PbSnO3 (lead metastannate) (R-3), temperature: 900, carriers: electrons, doping: 19 | AMSET, without screening, in r2SCAN with spin-orbit coupling | μ_e (AMSET, 900 K): 2 cm²/(V s) | Seebeck coefficient calculated with AMSET at 900 K and an electron concentration of 10¹⁹ cm⁻³: -568 μV K⁻¹ | peak n-type thermoelectric power factor S²σ at 900 K from AMSET: 6.5 μW/(cm K²)
CuLa3Se7Sn (P63) | AMSET without the carriers' screening of phonons (r2SCAN's bands fitted to HSE06's, with spin-orbit coupling) | μ_e (AMSET, 900 K): 3 cm²/(V s) | peak n-type thermoelectric power factor S²σ at 900 K from AMSET: 3.8 μW/(cm K²) | Seebeck coefficient calculated with AMSET at 900 K and an electron concentration of 10¹⁹ cm⁻³: -468 μV K⁻¹ | maximum figure of merit zT under electron doping at 900 K using an assumed lattice thermal conductivity: 0.31 | AMSET electron mobility along the second-best axis at 900 K: 2 cm²/(V s) | polar optical phonon scattering rate of electrons in the pure crystal at 900 K: 449.5 per ps
CdMg2Se3 (Cc) | AMSET without the carriers' screening of phonons (r2SCAN's bands fitted to HSE06's, with spin-orbit coupling) | μ_e (AMSET, 900 K): 39 cm²/(V s) | peak n-type thermoelectric power factor S²σ at 900 K from AMSET: 3.8 μW/(cm K²) | Seebeck coefficient calculated with AMSET at 900 K and an electron concentration of 10¹⁹ cm⁻³: -237 μV K⁻¹ | maximum figure of merit zT under electron doping at 900 K using an assumed lattice thermal conductivity: 0.27 | AMSET electron mobility along the second-best axis at 900 K: 38 cm²/(V s) | polar optical phonon scattering rate of electrons in the pure crystal at 900 K: 199.8 per ps